Within r²SCAN+U+rVV10 shifted to the HSE06 gap, Tl3CoCl5 (I4/mcm) is found to have a n(0) of 2.03, a high-frequency dielectric constant of 4.13, a real part of the complex refractive index at 589 nm of 2.10, an optical birefringence (λ → ∞) of 0.037, a birefringence at 589 nm of 0.044 and a Vd of 22. YAgMo2O8 (silver yttrium molybdate) (P-1, No. 2) was studied in r2SCAN, where its elastic stiffness C24 equals 8.2 GPa, its elastic stiffness C25 equals 1.3 GPa, its elastic stiffness C26 equals 18.0 GPa, its elastic stiffness C34 equals -8.8 GPa, its elastic stiffness C35 equals -3.4 GPa and its elastic stiffness C36 equals 6.8 GPa. Within PET-MAD-S 1.6 (machine-learned potential), Cu4HF3 (Pm-3m) is found to have an average volume per atom of 11 A^3/atom. Cu2In2O5 (P21212) was studied in r²SCAN+U, where its incompressibility equals 156 GPa. ZnTa4Te4Se4 (F-43m) was studied in r²SCAN+rVV10, where its closest Ta–Se contact distance equals 2.55 Å and its closest Zn–Te contact distance equals 2.55 Å. Within r²SCAN+rVV10, Sr2CaAs2 (Ibam, No. 72) is found to have an E(VB) − E(VB−1) of 0.08 eV. C13H8AgF3N2O3S2 (P-1, No. 2) was studied in r²SCAN+rVV10, where its per-atom electron population of the occupied Ag(4d) states equals 9.8, its silver 4d band centre (filled states only, valence band top at zero) equals -1.69 eV, its per-atom electron population of the occupied C(2p) states equals 2.7, its carbon 2p band centre (filled states only, valence band top at zero) equals -5.37 eV, its per-atom electron population of the occupied O(2p) states equals 4.8 and its oxygen 2p band centre (filled states only, valence band top at zero) equals -3.63 eV. A Cd atom occupying a Cu lattice site (CdCu) in La2AuCu2 (P4/mbm, No. 127) (on 1 of 12 sublattice sites) was studied in WC (remark: doubtful: it includes the strain energy of another functional's geometry), where its substitution energy E_sub equals 0.3 eV. Within HSE06, ScZrSi2P2 (P4mm, No. 99) is found to have a calculated electronic band gap of 0.0 eV. CsYMgI6 (P312) was studied in r²SCAN+rVV10, where its modulus of the iodine nuclear quadrupole coupling e²Qq/h equals 278 MHz and its highest I NQR frequency equals 82.3 MHz. Within r2SCAN, PbBeF6 (P-1, No. 2) is found to have an E_form of -2.6 eV/atom. Within r²SCAN+rVV10, CuPtSe4 (C2/m, No. 12) is found to have a mean Bader atomic volume of copper of 11.9 Å^3, a mean Bader atomic volume of platinum of 17.6 Å^3 and a mean Bader atomic volume of selenium of 21.6 Å^3.